{"formula": "Y3CaSi8", "sg": "#115", "xc": "r2SCAN", "calculated bandgap energy [eV]": 0.00}
{"formula": "Rb2AsOF5", "sg": "I4mm", "case": "+0.5% biaxial strain in the (110) plane", "xc": "r2SCAN", "calculated bandgap energy [eV]": 4.24}